Simulation summary

MoPt6Ni5 (Immm); PBEsol+DMFT; maximum PM-phase persistent d-shell moment: 0.410 μB; instantaneous d-shell moment (maximum over sites): 1.780 μB; QP mass enhancement: 1.657
CoPtFeMn (Imm2), -3.6% uniaxial strain along [100]; PBEsol+DMFT; maximum PM-phase persistent d-shell moment: 2.636 μB; instantaneous d-shell moment (maximum over sites): 3.102 μB
Rb2PdBr4 (I4/mmm); PBEsol+DMFT; maximum PM-phase persistent d-shell moment: 0.000 μB; instantaneous d-shell moment (maximum over sites): 0.798 μB
Ni5Fe3 (R-3m), -1.6% biaxial strain in the (0001) plane; PBEsol+DMFT; maximum PM-phase persistent d-shell moment: 1.737 μB; instantaneous d-shell moment (maximum over sites): 2.338 μB
TiWNb2O8(0 1 0) surface (Cmmm), 6.9 Å film; PBEsol+DMFT; maximum PM-phase persistent d-shell moment: 0.221 μB; instantaneous d-shell moment (maximum over sites): 1.444 μB; QP mass enhancement: 1.186
Fe13Ge3 (Pm-3m), Mo substituting for Ge, 1 in 6; PBEsol+DMFT; maximum PM-phase persistent d-shell moment: 2.388 μB; instantaneous d-shell moment (maximum over sites): 2.648 μB
Pb2Co2Ir2FeMn (P-4m2), on the lattice of MnFeIr2Co2Ga2; PBEsol+DMFT; maximum PM-phase persistent d-shell moment: 3.548 μB; instantaneous d-shell moment (maximum over sites): 3.700 μB
Fe2CrTe4 (C2/m); PBEsol+DMFT; maximum PM-phase persistent d-shell moment: 2.693 μB; instantaneous d-shell moment (maximum over sites): 3.111 μB
HfMnC (P-62m); PBEsol+DMFT; maximum PM-phase persistent d-shell moment: 0.306 μB; instantaneous d-shell moment (maximum over sites): 1.839 μB; QP mass enhancement: 1.337
FeSrO6I (P312), neutral V_O, 27-atom cell; PBEsol+DMFT (remark: not the ground state); maximum PM-phase persistent d-shell moment: 4.707 μB; instantaneous d-shell moment (maximum over sites): 4.734 μB
ordered MnSe0.5Te0.5 (P3m1); PBEsol+DMFT (remark: not the ground state); maximum PM-phase persistent d-shell moment: 4.844 μB; instantaneous d-shell moment (maximum over sites): 4.860 μB
VZrS3Se (Pm); PBEsol+DMFT; maximum PM-phase persistent d-shell moment: 0.982 μB; instantaneous d-shell moment (maximum over sites): 1.942 μB; QP mass enhancement: 1.810